First-principles data

- monoclinic Pt₂Sc₆O [No. 14]: r2SCAN states at the Fermi level per eV per atom of its element (Sc 3d) 0.35, states at the Fermi level per eV per atom of its element (Pt 5d) 0.075, states at the Fermi level per eV per atom of its element (O 2p) 0.012
- monoclinic CuKSbI₆ [No. 5]: r2SCAN+U+rVV10 states at the Fermi level per eV per atom of its element (Cu 3d) 0.21, states at the Fermi level per eV per atom of its element (Sb 5s) 0.38, states at the Fermi level per eV per atom of its element (Sb 5p) 0.11, states at the Fermi level per eV per atom of its element (I 5p) 0.39
- tetragonal CoMnScC₂ [No. 119]: r2SCAN states at the Fermi level per eV per atom of its element (Sc 3d) 0.59, states at the Fermi level per eV per atom of its element (Mn 3d) 0.95, states at the Fermi level per eV per atom of its element (Co 3d) 0.41, states at the Fermi level per eV per atom of its element (C 2p) 0.15
- Y2Rh2Al [C2/c]: r2SCAN states at the Fermi level per eV per atom of its element (Y 4d) 0.50, states at the Fermi level per eV per atom of its element (Rh 4d) 0.31, states at the Fermi level per eV per atom of its element (Al 3p) 0.51
- Ag8AuIn2 [C2/m]: r2SCAN states at the Fermi level per eV per atom of its element (Ag 4d) 0.043, states at the Fermi level per eV per atom of its element (Au 5d) 0.061, states at the Fermi level per eV per atom of its element (In 5s) 0.11, states at the Fermi level per eV per atom of its element (In 5p) 0.47
- CaCuAlGe2 [I-4m2]: r2SCAN states at the Fermi level per eV per atom of its element (Ca 3d) 0.37, states at the Fermi level per eV per atom of its element (Cu 3d) 0.12, states at the Fermi level per eV per atom of its element (Al 3p) 0.21, states at the Fermi level per eV per atom of its element (Ge 4s) 0.13, states at the Fermi level per eV per atom of its element (Ge 4p) 0.28
- tetragonal Ga₅RuU [No. 123]: r2SCAN states at the Fermi level per eV per atom of its element (U 6d) 0.32, states at the Fermi level per eV per atom of its element (U 5f) 1.73, states at the Fermi level per eV per atom of its element (Ru 4d) 0.56, states at the Fermi level per eV per atom of its element (Ga 4s) 0.019, states at the Fermi level per eV per atom of its element (Ga 4p) 0.20
- Ca6AuGa5 [Cmmm]: r2SCAN states at the Fermi level per eV per atom of its element (Ca 3d) 0.35, states at the Fermi level per eV per atom of its element (Au 5d) 0.061, states at the Fermi level per eV per atom of its element (Ga 4s) 0.044, states at the Fermi level per eV per atom of its element (Ga 4p) 0.59
- trigonal Ti₈Ge₂C₃N₃ [No. 164]: r2SCAN states at the Fermi level per eV per atom of its element (Ti 3d) 0.52, states at the Fermi level per eV per atom of its element (Ge 4s) 0.019, states at the Fermi level per eV per atom of its element (Ge 4p) 0.16, states at the Fermi level per eV per atom of its element (C 2p) 0.046, states at the Fermi level per eV per atom of its element (N 2p) 0.082
- Ti6In2Si [P-62m]: r2SCAN states at the Fermi level per eV per atom of its element (Ti 3d) 0.88, states at the Fermi level per eV per atom of its element (In 5s) 0.023, states at the Fermi level per eV per atom of its element (In 5p) 0.18, states at the Fermi level per eV per atom of its element (Si 3p) 0.089
- hexagonal Mg₆YBa [No. 187]: r2SCAN states at the Fermi level per eV per atom of its element (Ba 5d) 2.00, states at the Fermi level per eV per atom of its element (Y 4d) 2.17
- orthorhombic SnHf₂Y [No. 63]: r2SCAN states at the Fermi level per eV per atom of its element (Y 4d) 1.09, states at the Fermi level per eV per atom of its element (Hf 5d) 0.40, states at the Fermi level per eV per atom of its element (Sn 5s) 0.005, states at the Fermi level per eV per atom of its element (Sn 5p) 0.12